* GeSi$_{7}$ (Cm, no. 8): GGA-PBEsol volume of the unit cell 325.2 Å³, number of formula units Z 2, volume per atom 20.32 Å³
* SnKBr$_{3}$ (Cmcm, no. 63): r2SCAN+rVV10 unit cell volume (20 atoms) 658.4 Å³